Computed values

compound	symmetry	system	theory	result
Ca3Ag3Sb2As	P-62m	recoil-free γ-ray resonance absorption by antimony-121	DFT (r2SCAN)	Sb isomer shift relative to InSb 1.42 mm/s; quadrupole coupling eQV_zz at the Sb site 7.64 mm/s; electric field gradient Vzz at Sb -17.4 ×10²¹ V/m²; EFG asymmetry (Sb) 0.00
TaV2Sb	P4_2/mmc	recoil-free γ-ray resonance absorption by antimony-121	DFT (r2SCAN)	Sb isomer shift relative to InSb 3.64 mm/s; quadrupole coupling eQV_zz at the Sb site 2.60 mm/s; electric field gradient Vzz at Sb -5.93 ×10²¹ V/m²; EFG asymmetry (Sb) 0.50
KPd2Sb2	C2/m	recoil-free γ-ray resonance absorption by antimony-121	r2SCAN+rVV10	Sb isomer shift relative to InSb -0.37 mm/s; quadrupole coupling eQV_zz at the Sb site -9.81 mm/s; electric field gradient Vzz at Sb 22.4 ×10²¹ V/m²; EFG asymmetry (Sb) 0.03
Mg2Pd4SnSb	R-3m	recoil-free γ-ray resonance absorption by antimony-121	DFT (r2SCAN)	Sb isomer shift relative to InSb 1.32 mm/s; quadrupole coupling eQV_zz at the Sb site -0.64 mm/s; electric field gradient Vzz at Sb 1.47 ×10²¹ V/m²; EFG asymmetry (Sb) 0.00
Ba4BiSbN	I4mm	recoil-free γ-ray resonance absorption by antimony-121	r2SCAN+rVV10	Sb isomer shift relative to InSb 1.08 mm/s; quadrupole coupling eQV_zz at the Sb site 1.86 mm/s; electric field gradient Vzz at Sb -4.24 ×10²¹ V/m²; EFG asymmetry (Sb) 0.00
double perovskite Cs2CuSbBr6	-	recoil-free γ-ray resonance absorption by antimony-121	r2SCAN+rVV10	Sb isomer shift relative to InSb -8.91 mm/s; quadrupole coupling eQV_zz at the Sb site 0.00 mm/s